Within DFT-r2SCAN, Au4 Mg2 Zn3 (No. 12) is found to have a mean imaginary dielectric constant ε₂ due to interband transitions at wavelengths of 800 to 2500 nm of 44.